DFT results

Formula, Space group, Theory, Formation energy [eV/atom]
tetragonal Al4 Ru1 Ti3, "P4/mmm, #123", r2SCAN meta-GGA, -0.5